Within r2SCAN+SOC, the (100) surface of BaCaLa (space group P4/nmm) (7.8 Å film) is found to have an electron work function of 2.58 eV.

Within r2SCAN, the (001) surface of ScCuAu (space group I4mm) (ending in Cu over Au) is found to have an electron work function of 3.91 eV.